Calculations on V₃SBr₄Cl₃ [Cm] with r²SCAN+U+rVV10 shifted to the HSE06 gap yield a theoretical absorption edge offset above Eg of 0.02 eV, an E_onset (direct absorption, α = 10/μm) of 2.52 eV, an α at 589 nm (direct transitions only) of 0.00 per μm and a maximum theoretical PV efficiency for a 0.5-micrometer-thick absorber (direct absorption only) of 14.4 %.

Calculations on SbAs₃Se₆ [P2₁/m] with r²SCAN+rVV10 shifted to the HSE06 gap yield a theoretical absorption edge offset above Eg of 0.16 eV, an E_onset (direct absorption, α = 10/μm) of 1.63 eV, an α at 589 nm (direct transitions only) of 25 per μm and a maximum theoretical PV efficiency for a 0.5-micrometer-thick absorber (direct absorption only) of 25.7 %.